Calculated properties

orthorhombic Sc₄S₃(201) slab in No. 65 / r2SCAN / specific surface energy: 0.72 J/m²
monoclinic Cs₃SrCr₂Cl₉ in No. 5 / r2SCAN+U+rVV10 / E above hull: 24 meV atom⁻¹ / mass density: 3.51 g cm⁻³
monoclinic LaTaO₄, Taᵢ / r2SCAN with HSE06 band edges (remark: further charges may be stable) / number of unpaired electrons per defect of charge +5: 0.00 / number of unpaired electrons per defect of charge +3: 0.00 / number of unpaired electrons per defect of charge +2: 1 / number of unpaired electrons per defect of charge +1: 0.00
tetragonal NaFeAs in No. 129 / r2SCAN / second-order elastic constant C11: 103 GPa / second-order elastic constant C12: 19.3 GPa / second-order elastic constant C13: 27.4 GPa / second-order elastic constant C33: 73.5 GPa / second-order elastic constant C44: 25.6 GPa / second-order elastic constant C66: 40.3 GPa
tetragonal Ba₂Mg₃AgGe₄ in No. 115 / r2SCAN / absorption cross section per unit volume of a small sphere in water from 400 to 700 nm: 15 μm²/μm³ / absorption cross section per unit volume of a small sphere in water from 700 to 1350 nm: 11 μm²/μm³
orthorhombic LiAl₂PS₂ in No. 58 / a fit to the RPA's screening (on r2SCAN's bands) / screening wavenumber: 1.20 Å⁻¹
rock-salt ThC(001) slab in No. 225, film thickness 10.6 Å / r2SCAN / E_vac − EF: 2.88 eV
tetragonal Ca₂Ga₇Ge in No. 115, neutral V_Ga (site 2 of 5), relative to the pure elements, supercell of 30 atoms / PET-MAD-S 1.6 (machine-learned potential) / defect formation energy: 0.53 eV
monoclinic TiPt₃S₈ in No. 12 / r2SCAN+rVV10 (remark: doubtful) / effective mass of electrons: 0.61 mₑ
La2C2Cl in C2/c / r2SCAN / Cl-site Vzz: -1.21 ×10²¹ V/m² / EFG asymmetry (Cl): 0.30 / Cl quadrupolar coupling magnitude: 2.38 MHz / highest-frequency Cl NQR line: 1.21 MHz
tetragonal InAl₃As₄ in No. 121 / r2SCAN+rVV10 / largest principal value of the r2SCAN BTE lattice thermal conductivity tensor at 300 K: 25.78 W/(m K)
K2NiF4-type Ca₂SiO₄ / r2SCAN / Raman shift of the strongest line: 334 cm⁻¹ / percentage contribution of the strongest mode to the total integrated Raman intensity: 75 / scattering efficiency per unit path length and solid angle of the strongest Raman peak: 31 ×10⁻⁹ per cm per sr / Raman scattering efficiency dS/dΩ summed over all modes: 41 ×10⁻⁹ per cm per sr / average high-frequency dielectric constant ε∞: 3.50
Ce11O20 in P-1, (112) surface / r2SCAN / E_vac − EF: 3.70 eV
monoclinic ZrNbNiP in No. 11 / r2SCAN / atomic volume: 15.5 Å³ per atom
tetragonal Ni₆AlSi in No. 123 / r2SCAN / ρλ figure of merit along the worst transport axis: 15.9 ×10⁻¹⁶ Ω m² / transport spin polarization: -3 %
glassy InGaZnO₄, Si_Zn, averaged over sites, EF = E_VBM, μ_Si from elemental Si and μ_Zn from hcp Zn / r2SCAN (remark: the same calculation in HSE06 failed its lab check; a learned potential made the glass) / ΔHf of the defect, charge state +2: -6.06 eV